lanthanum monophosphide in P6_3/mmc / r²SCAN+rVV10 / NN La–P separation 3.01 Å
K4LiPa3S8 in R-3m / r²SCAN+rVV10 / NN Pa–S separation 2.75 Å / NN Li–S separation 2.81 Å / NN K–S separation 3.14 Å
CuNiY in P-6m2 / r²SCAN / NN Ni–Cu separation 2.35 Å / NN Y–Ni separation 2.98 Å
CdCl6K2Mn in Fm-3m / r²SCAN+U+rVV10 / NN Mn–Cl separation 2.50 Å / NN Cd–Cl separation 2.58 Å / NN K–Cl separation 3.59 Å
TiVW6 in P4/mmm / r²SCAN / NN V–W separation 2.71 Å / distance between nearest tungsten atoms 2.71 Å / NN Ti–W separation 2.73 Å
Al20LaV2 in Fd-3m / r²SCAN / NN V–Al separation 2.57 Å / distance between nearest aluminum atoms 2.70 Å / NN La–Al separation 3.14 Å
Rh3Ir2Zn in P4/mmm / r²SCAN / NN Rh–Ir separation 2.67 Å / NN Rh–Zn separation 2.67 Å / distance between nearest rhodium atoms 2.71 Å
Au4BaLa in I-4m2 / r²SCAN / distance between nearest gold atoms 2.71 Å / NN La–Au separation 3.31 Å / NN Ba–Au separation 3.32 Å
B2Fe7Sc3 in R-3m / r²SCAN / NN Fe–B separation 2.08 Å / distance between nearest iron atoms 2.49 Å / NN Sc–B separation 2.88 Å / NN Sc–Fe separation 2.91 Å
FePd2Sc3 in P4/mmm / r²SCAN / NN Sc–Fe separation 2.78 Å / NN Sc–Pd separation 2.81 Å
MnCo2Sn3 in Cmmm / r²SCAN / NN Co–Sn separation 2.62 Å / NN Mn–Co separation 2.62 Å
CaCu4Pd8 in I4/mmm / r²SCAN / distance between nearest copper atoms 2.47 Å / NN Pd–Cu separation 2.55 Å / distance between nearest palladium atoms 2.67 Å / NN Ca–Pd separation 3.10 Å
Ca5Pd4 in C2/m / r²SCAN / distance between nearest palladium atoms 2.70 Å / NN Ca–Pd separation 2.84 Å
AlCu2Pt5 in Pbam / r²SCAN / NN Pt–Al separation 2.57 Å / NN Pt–Cu separation 2.64 Å
Al4CaPt in Pmma / r²SCAN / NN Pt–Al separation 2.39 Å / NN Ca–Pt separation 2.92 Å
NiPt in Pmmn / r²SCAN / NN Ni–Pt separation 2.52 Å